When Cr₂Si₂O₇ in C2/m, no. 12 (double counting: following, kelvin: 600) is calculated with PBEsol+DMFT at 600 K, the magnetic ions' share of the states at the poorer edge of the gap by DMFT, taken as 0 if there is no gap or a wide band sets it is 80 % and the mean lasting moment of the Cr atoms by DMFT is 3.0 μB.